compound & space group & case & method & remark & result \\
\hline
ZnSr2TeO6 & No. 12 & - & r2SCAN meta-GGA & doubtful: two programs disagree under PBEsol & reciprocal of the direction-averaged inverse hole effective mass 1.205 m_0 \\
Sn4CuIr3Ba2 & No. 115 & 193Ir Mössbauer spectrum & r2SCAN meta-GGA & - & mean isomer shift δ with respect to metallic iridium 0.12 mm/s \\
Ru2Si & Pnma & - & r2SCAN meta-GGA & - & shear modulus μ 111 GPa; Young's modulus 294 GPa \\
GaCo6V & No. 123 & - & r2SCAN meta-GGA & - & orbital-resolved DOS at E_F for V 3d (eV⁻¹ per V atom) 0.63; orbital-resolved DOS at E_F for Co 3d (eV⁻¹ per Co atom) 0.86; orbital-resolved DOS at E_F for Ga 4s (eV⁻¹ per Ga atom) 0.025; orbital-resolved DOS at E_F for Ga 4p (eV⁻¹ per Ga atom) 0.37 \\
Zn2CdMgTe4 & No. 121 & holes & r2SCAN+SOC & - & thermoelectric power at 300 K and a carrier density of 1e+18 cm⁻³ 472 uV/K; thermoelectric power at 300 K and a carrier density of 1e+19 cm⁻³ 283 uV/K; thermoelectric power at 300 K and a carrier density of 1e+20 cm⁻³ 122 uV/K; thermoelectric power at 300 K and a carrier density of 1e+21 cm⁻³ 35 uV/K \\
NaBr11 & No. 2 & - & HSE06 hybrid DFT & - & calculated band gap 2.62 eV \\
PdSr2Ba(001) slab & No. 63 & 20.7 Å film & HSE06 hybrid DFT & - & DOS near E_F (about ±0.2 eV) 0.589 states/eV per atom \\
NbCo3Ti2 & P4/mmm & - & DFT (PBEsol) & - & atomic volume 12.9 Å^3/atom \\